First-principles data

YMnCl6 (C2) / r²SCAN+U+rVV10 shifted to the HSE06 gap / refractive index in the long-wavelength limit 1.94 / high-frequency relative permittivity 3.74 / n(589 nm) 1.99 / birefringence in the long-wavelength limit 0.125 / birefringence at a wavelength of 589 nm 0.311 / threshold energy for direct absorption of 1 per micrometer 1.61 eV
Ba3WO6 (Fm-3m) / r²SCAN shifted to the HSE06 gap / refractive index in the long-wavelength limit 2.03 / high-frequency relative permittivity 4.11 / n(589 nm) 2.08 / Abbe number 27 / threshold energy for direct absorption of 1 per micrometer 4.41 eV / calculated energy difference ΔE (absorption onset minus band gap) 0.32 eV
CsAcPtO3 (C2/m) / r²SCAN shifted to the HSE06 gap / refractive index in the long-wavelength limit 2.18 / high-frequency relative permittivity 4.75 / n(589 nm) 2.28 / birefringence in the long-wavelength limit 0.211 / birefringence at a wavelength of 589 nm 0.292 / threshold energy for direct absorption of 1 per micrometer 3.26 eV
BiNiO3 (P-1) / r²SCAN+U shifted to the HSE06 gap / refractive index in the long-wavelength limit 2.64 / high-frequency relative permittivity 6.98 / n(589 nm) 3.22 / birefringence in the long-wavelength limit 0.190 / birefringence at a wavelength of 589 nm 0.468 / threshold energy for direct absorption of 1 per micrometer 1.83 eV
Li2WBr6 (R-3) / r²SCAN+U+rVV10 shifted to the HSE06 gap / refractive index in the long-wavelength limit 2.18 / high-frequency relative permittivity 4.75 / n(589 nm) 2.28 / birefringence in the long-wavelength limit 0.013 / birefringence at a wavelength of 589 nm 0.135 / threshold energy for direct absorption of 1 per micrometer 1.26 eV
C10H22N4O10 (C2) / r²SCAN+rVV10 shifted to the HSE06 gap / refractive index in the long-wavelength limit 1.65 / high-frequency relative permittivity 2.72 / n(589 nm) 1.68 / birefringence in the long-wavelength limit 0.176 / birefringence at a wavelength of 589 nm 0.200 / Abbe number 28
K2Li2CeSe4 (C2/m) / r²SCAN+rVV10 shifted to the HSE06 gap / refractive index in the long-wavelength limit 2.30 / high-frequency relative permittivity 5.29 / n(589 nm) 2.69 / birefringence in the long-wavelength limit 0.141 / birefringence at a wavelength of 589 nm 0.360 / threshold energy for direct absorption of 1 per micrometer 2.21 eV
GaI (I4/mmm) / r²SCAN+rVV10 shifted to the HSE06 gap / refractive index in the long-wavelength limit 2.82 / high-frequency relative permittivity 7.93 / n(589 nm) 3.34 / birefringence in the long-wavelength limit 0.055 / birefringence at a wavelength of 589 nm 0.360 / threshold energy for direct absorption of 1 per micrometer 2.17 eV
CaTiF5 (C2/c) / r²SCAN+U shifted to the HSE06 gap / refractive index in the long-wavelength limit 1.46 / high-frequency relative permittivity 2.13 / n(589 nm) 1.47 / birefringence in the long-wavelength limit 0.046 / birefringence at a wavelength of 589 nm 0.048 / Abbe number 68
KP15 (P-1) / r²SCAN+rVV10 shifted to the HSE06 gap / refractive index in the long-wavelength limit 2.82 / high-frequency relative permittivity 7.96 / n(589 nm) 3.16 / birefringence in the long-wavelength limit 0.375 / birefringence at a wavelength of 589 nm 0.583 / threshold energy for direct absorption of 1 per micrometer 2.33 eV
CaAgInF6 (P42nm) / r²SCAN shifted to the HSE06 gap / refractive index in the long-wavelength limit 1.49 / high-frequency relative permittivity 2.21 / n(589 nm) 1.50 / birefringence in the long-wavelength limit 0.020 / birefringence at a wavelength of 589 nm 0.020 / Abbe number 63
C13H17FO3S (P21) / r²SCAN+rVV10 shifted to the HSE06 gap / refractive index in the long-wavelength limit 1.66 / high-frequency relative permittivity 2.77 / n(589 nm) 1.69 / birefringence in the long-wavelength limit 0.147 / birefringence at a wavelength of 589 nm 0.169 / Abbe number 33